## WRh2Al (space group P4/mmm)
r2SCAN meta-GGA results
unit cell volume (Z = 1): 55.69 Å³
volume per atom: 13.92 Å³

## TiTaNi3Al3 (space group R3m)
PET-OMat-S (machine-learned potential) results
cell volume (hexagonal axes, Z = 3): 330.1 Å³

## triclinic C₁₀H₆Br₂AgI₄N₂ (space group P1̄)
rVV10 results
unit-cell volume: 451.3 Å³
number of formula units Z: 1
volume per atom: 18.05 Å³

## Mg2ZnO3 (space group Immm)
HSE06 hybrid DFT results
unit cell volume (Z = 2): 126.7 Å³
volume per atom: 10.55 Å³